DFT results

AlGa3AsSb3 (space group #156) / DFT-PBEsol / cell volume V 218.2 Å³ / number of formula units Z 1 / volume per atom 27.28 Å³
MgPt7Bi2P2 (space group I4/mmm) / DFT (r2SCAN) / conventional cell volume 451.9 Å³ / number of formula units Z 2 / volume per atom 18.83 Å³
ZrRh4Zn2Sn (space group #123) / DFT (r2SCAN) / cell volume (Z = 1) 120.9 Å³
GaAlSeS (space group #156) / HSE06+D3 / unit-cell volume 94.53 Å³ / number of atoms in the cell 4 / volume per atom 23.63 Å³
W2Mo (space group #164) / DFT (r2SCAN) / conventional cell volume (Z = 1) 47.46 Å³ / volume per atom 15.82 Å³
WSMoO9 (space group #10) / DFT-PBE / conventional cell volume 160.8 Å³ / number of atoms in the cell 12
ThNi2Ge2 (space group I4/mmm) / AM05 / unit cell volume (Z = 2) 164.2 Å³
Cr3Si-type Ti3Pt / MEAM (force field) / unit cell volume (8 atoms) 131.8 Å³ / volume per atom 16.47 Å³
TcIr (space group P-6m2) / DFT (r2SCAN) / unit cell volume 28.18 Å³ / number of formula units Z 1
InCuH2O2 (space group P-4m2) / MACE-MPA-0 (machine-learned potential) / unit cell volume (Z = 1) 69.06 Å³
Bi (space group #167) / r2SCAN+rVV10 / volume of the conventional unit cell (hexagonal axes, 18 atoms) 613.3 Å³
CdSiO3 (space group #14) / MACE-MPA-0 (a learned potential that was trained on PBE), at its own relaxed structure and not DFT's / unit cell volume 796.8 Å³ / number of atoms in the cell 60 / volume per atom 13.28 Å³
NaInP (space group #2) / hybrid DFT (HSE06) / unit cell volume (Z = 2) 151.5 Å³
Li2BiAsO6 (space group #5) / sX-LDA / conventional cell volume (Z = 2) 207.3 Å³
La2AsTe (space group #123) / DFT (LDA) / unit cell volume 119.7 Å³ / number of atoms in the cell 4
TiSi11N16 (space group #6) / hybrid DFT (HSE06) / unit-cell volume 297.6 Å³ / number of atoms in the cell 28
CaSb2Te4 (space group R3m) / DFT (r2SCAN) / cell volume (hexagonal axes) 688.8 Å³ / number of formula units Z 3 / volume per atom 32.80 Å³
Sn2Ge3S2Te3 (space group #8) / BEEF-vdW (remark: doubtful: it relaxed to a cell whose proportions differ from the given one's by over 8%) / volume of the unit cell 583.0 Å³ / number of formula units Z 2
InAl2BN4 (space group #111) / PET-OMAD-S+D3(BJ) (machine-learned potential) / cell volume (Z = 1) 80.57 Å³ / volume per atom 10.07 Å³
RhCu2Al3 (space group #65) / DFT (r2SCAN) / volume of the conventional unit cell 156.3 Å³ / number of formula units Z 2
In6GaN2Sb5 (space group #160) / DFT-PBEsol / unit-cell volume (hexagonal axes, Z = 3) 1178 Å³
TaPt2Se5Te (space group #8) / BEEF-vdW / unit cell volume 438.8 Å³ / number of atoms in the cell 18
Th2GeN2Se2 (space group R-3m) / r2SCAN+rVV10 / unit cell volume (hexagonal axes, Z = 3) 438.1 Å³
monoclinic TaNi3 / PBE+D3 / unit cell volume 192.0 Å³ / number of formula units Z 4 / volume per atom 12.00 Å³
HfTiSiGe (space group #6) / PET-MAD-S 1.6 (machine-learned potential) / unit cell volume (8 atoms) 131.9 Å³
CaCu7P8N16 (space group I-4) / B3LYP / conventional cell volume 659.8 Å³ / number of formula units Z 2
In5AlN6 (space group #157) / DFT-PBEsol / volume of the conventional unit cell 174.2 Å³ / number of formula units Z 1
AgIn3Sb2Te2 (space group P-4m2) / HISS+SOC / volume of the conventional unit cell (Z = 1) 272.6 Å³
CaLaPdSn2 (space group #12) / DFT (r2SCAN) / unit cell volume 537.4 Å³ / number of atoms in the cell 20
Hg2Cd2S3Se (space group #156) / Stillinger-Weber (force field) / conventional cell volume 410.8 Å³ / number of atoms in the cell 16 / volume per atom 25.68 Å³
Be4In3Al5S16 (space group #6) / DFT (r2SCAN) / volume of the unit cell 506.5 Å³ / number of formula units Z 1
ScGaN2 (space group #156) / DFT-PBE / unit-cell volume 52.91 Å³ / number of formula units Z 1